Calculated properties

Mn1 Nb1 O4(0 1 0) surface in C2/m, no. 12, Mn1 Nb1 O4 termination above Mn1 Nb1 O4 | r²SCAN+U | average surface stress (fxx + fyy)/2 (positive in tension) 2.9 N/m
ZrFe5Ga7 in C2, neutral Ga vacancy (next to 4 Fe and 6 Ga), 26-atom cell, from the pure elements | r2SCAN meta-GGA | formation energy E_f 1.29 eV
La4BiS7 in P-4m2 | DFT-LDA | density of states N(E) averaged over approximately EF ± 0.4 eV 0.219 states/eV per atom
F6 K1 Li1 Rh1 in P312, no. 149 | HSE06 hybrid DFT | calculated band-gap energy 2.27 eV
Ba2 Bi2 Sr1 in Ibam, no. 72 | r²SCAN+rVV10 | barium electric field gradient (Vzz) -8.38 ×10²¹ V/m² | η of the EFG at Ba 0.57 | magnitude of CQ(Ba) 47.8 MHz | highest pure quadrupole resonance frequency of barium 25.2 MHz | strontium electric field gradient (Vzz) -4.18 ×10²¹ V/m² | η of the EFG at Sr 0.52
CuAlO2 (01-12) (R-3m)/SiC (110) (F-43m) | r²SCAN+rVV10 with HSE06 band edges | valence band lineup (film measured from the substrate) 0.369 eV | conduction band lineup (film measured from the substrate) 1.64 eV
Au2 Tm1 in I4/mmm, no. 139 | BEEF-vdW | E_f -0.86 eV per atom
Au2 F12 Zn1 in C2/c, no. 15 | r2SCAN meta-GGA | calculated direct band gap 2.37 eV | calculated band gap with SOC 2.36 eV